First-principles data

AlSiP [#8] by r2SCAN+D3(BJ) => unit cell volume (Z = 4) 243.5 Å³
intermetallic MgCo4Sn6 [#121] by r2SCAN => unit cell volume (Z = 2) 404.9 Å³, volume per atom 18.40 Å³
In5AlP3Sb3 [#156] by SevenNet-0 (machine-learned potential) => unit cell volume (12 atoms) 364.1 Å³
potassium titanium sulfide KTiS2 [#164] by PBEsol => unit cell volume (4 atoms) 79.62 Å³, volume per atom 19.91 Å³
intermetallic AgSnBi [#129] by r2SCAN => unit cell volume 164.0 Å³, number of formula units Z 2, volume per atom 27.33 Å³
HfZrN2 [P4/mmm] by LDA => unit cell volume (4 atoms) 45.48 Å³, volume per atom 11.37 Å³
HfMoCN [#156] by PBEsol => unit cell volume (4 atoms) 43.82 Å³
Na2UTeO7 [#74] by r2SCAN => unit cell volume (Z = 4) 612.5 Å³, volume per atom 13.92 Å³
strontium silver sulfide SrAg2S2 [#164] by r2SCAN => unit cell volume (Z = 1) 111.5 Å³
vanadium diboride [#194] by SevenNet-0 (machine-learned potential) => unit cell volume 102.6 Å³, number of formula units Z 4
KZn4(BO3)3 [#13] by B3LYP => unit cell volume 452.2 Å³, number of formula units Z 2
magnesium scandium oxide MgSc2O4 [#139] by PBEsol => unit cell volume (Z = 2) 150.4 Å³
orthorhombic iridium monosilicide by PBEsol => unit cell volume (Z = 4) 112.0 Å³
intermetallic Sr2Ag6Sn [#164] by r2SCAN => unit cell volume 207.8 Å³, number of formula units Z 1
TaVPd [P4mm] by SG4 => unit cell volume (Z = 2) 90.81 Å³, volume per atom 15.13 Å³
copper indium iron selenide Cu2InFeSe4 [#121] by PET-OMat-S (machine-learned potential) => unit cell volume (Z = 2) 373.5 Å³
potassium lanthanum titanium oxide KLaTi2O6 [#121] by r2SCAN => unit cell volume 238.1 Å³, number of formula units Z 2
intermetallic Co3Pt [#65] by r2SCAN => unit cell volume (8 atoms) 98.08 Å³
intermetallic ZrNb4 [#12] by r2SCAN+SOC => unit cell volume 189.0 Å³, number of atoms in the cell 10
CrTaO2S2 [#65] by MACE-MPA-0 (machine-learned potential) => unit cell volume (Z = 2) 185.1 Å³
W3MoSe6Te2 [#6] by SevenNet-l3i5+D3(BJ) (machine-learned potential) => unit cell volume 254.5 Å³, number of formula units Z 1
Li2HgSiS2Se2 [Fmm2] by HSE06 => unit cell volume (Z = 4) 713.0 Å³, volume per atom 22.28 Å³
Ag2AlGaS3Te [#1] by PBEsol => unit cell volume 182.2 Å³, number of formula units Z 1, volume per atom 22.77 Å³
C2HgN2S2 [#14] by PET-MAD-S 1.6+D3(BJ) (machine-learned potential) => unit cell volume (14 atoms) 268.0 Å³